- NaLiMgSiTe4 (space group Pc): r2SCAN+rVV10 conventional cell volume (Z = 2) 515.7 Å³
- Co2Al5 (space group P63/mmc): optB86b-vdW conventional cell volume 382.5 Å³, number of atoms in the cell 28
- Ca2SrFeO6 (space group I4/m): PBEsol conventional cell volume (20 atoms) 255.3 Å³, volume per atom 12.77 Å³
- Cd2GeSiBi4 (space group I-4): WC conventional cell volume 538.7 Å³, number of atoms in the cell 16, volume per atom 33.67 Å³
- Cu4IBr3 (space group P-43m): PBEsol conventional cell volume 183.4 Å³, number of atoms in the cell 8
- strontium germanate (space group P-1): r2SCAN conventional cell volume 453.6 Å³, number of formula units Z 6
- Cr3SnN (space group R-3m): MACE-MPA-0 (machine-learned potential) conventional cell volume (hexagonal axes, 15 atoms) 176.0 Å³
- vacancy-ordered double perovskite cesium hexachlorotitanate: r2SCAN conventional cell volume 1097 Å³, number of formula units Z 4, volume per atom 30.48 Å³
- RuCo3GeSi3 (space group R3): PBE conventional cell volume (hexagonal axes) 286.4 Å³, number of formula units Z 3
- EuAl2 (space group Fd-3m): SevenNet-0 (machine-learned potential) conventional cell volume 528.0 Å³, number of atoms in the cell 24
- CuZnSiB3S8 (space group P-4): r2SCAN conventional cell volume 230.4 Å³, number of formula units Z 1, volume per atom 16.46 Å³
- Pb2AlTaO6 (space group P4/mmm): SevenNet-l3i5 (machine-learned potential) conventional cell volume 125.9 Å³, number of formula units Z 1
- V4Cr3Fe2 (space group P-3m1): r2SCAN conventional cell volume 114.7 Å³, number of formula units Z 1
- Pt7Ga2Sn (space group I4/mmm): r2SCAN conventional cell volume 327.3 Å³, number of formula units Z 2, volume per atom 16.37 Å³
- BaYSn2Se (space group P4/nmm): r2SCAN+rVV10 conventional cell volume 301.8 Å³, number of atoms in the cell 10
- Ba2CaPbSe4 (space group P2/m): optPBE-vdW conventional cell volume 261.1 Å³, number of atoms in the cell 8
- TiGeSiO6 (space group P2): r2SCAN conventional cell volume 149.7 Å³, number of atoms in the cell 9, volume per atom 16.63 Å³
- hcp scandium: PBE conventional cell volume (2 atoms) 49.30 Å³, volume per atom 24.65 Å³
- NaLaGeSe4 (space group P2_1): r2SCAN conventional cell volume 411.6 Å³, number of atoms in the cell 14
- FeI3 (space group Fd-3m): r2SCAN+U+rVV10 conventional cell volume (Z = 16) 3023 Å³
- TmNiGe (space group Pnma): r2SCAN conventional cell volume 202.6 Å³, number of atoms in the cell 12
- Rb2NbO3F (space group I4mm): r2SCAN conventional cell volume (14 atoms) 232.1 Å³, volume per atom 16.58 Å³
- HfZr2TiSe8 (space group Amm2): PBEsol conventional cell volume 615.1 Å³, number of formula units Z 2, volume per atom 25.63 Å³
- Rh2CuBi6 (space group Cm): r2SCAN conventional cell volume 462.4 Å³, number of formula units Z 2, volume per atom 25.69 Å³